DFT results

Q: What does DFT (PBEsol) give for TaCuGaAl (space group Pmmm)?
A: The cell volume (Z = 1) is 57.72 Å³ and the volume per atom is 14.43 Å³.

Q: What does PET-MAD-S 1.6 (machine-learned potential) give for KNaMg2Si4O10F2 (space group C2/m)?
A: The unit cell volume is 481.8 Å³ and the number of formula units Z is 2.

Task: estimate the DFT (PBEsol) result for Sc2NbMo2C4H (space group R3m).
Answer: volume of the conventional unit cell (hexagonal axes) 320.7 Å³ and number of atoms in the cell 30

Task: estimate the r2SCAN+rVV10 result for SrSn3S4 (space group P4/mmm).
Answer: unit-cell volume (8 atoms) 200.4 Å³

Q: What does DFT (r2SCAN) give for KLiIn2Se4 (space group I-4)?
A: The unit cell volume is 475.7 Å³, the number of atoms in the cell is 16 and the volume per atom is 29.73 Å³.

Task: estimate the HSE06+D3 result for CdAu2HfO4 (space group P2/m).
Answer: unit cell volume (8 atoms) 117.8 Å³

Task: estimate the DFT (r2SCAN) result for Sr6Pt2Ag (space group P-31m).
Answer: unit-cell volume (Z = 1) 358.4 Å³ and volume per atom 39.82 Å³

Task: estimate the DFT (r2SCAN) result for CaCu3PdZn2 (space group Fmm2).
Answer: unit cell volume (28 atoms) 423.8 Å³

Q: What does LAK give for W3Cr (space group Pm-3n)?
A: The unit-cell volume (Z = 2) is 121.7 Å³ and the volume per atom is 15.21 Å³.

Q: What does B1WC give for Al3PSb2 (space group P3m1)?
A: The unit cell volume (12 atoms) is 309.5 Å³.

Task: estimate the DFT (r2SCAN) result for Sr16Sc15InO40 (space group Cm).
Answer: unit cell volume (144 atoms) 2089 Å³

Task: estimate the hybrid DFT (HSE06) result for LiGaSe2 (space group P-4m2).
Answer: unit cell volume (4 atoms) 92.50 Å³ and volume per atom 23.13 Å³